First-principles data

Task: estimate the r²SCAN result for the lanthanum gold germanide La3AuGe2 (space group Pnma).
Answer: distance to the convex hull 63 meV per atom, cohesive energy E_c 4.73 eV per atom, N(E_F) 0.48 per eV per atom, bare Sommerfeld coefficient 6.78 mJ/(mol K²), calculated density 7.50 g/cm^3 and ΔE_f with SOC -0.911 eV per atom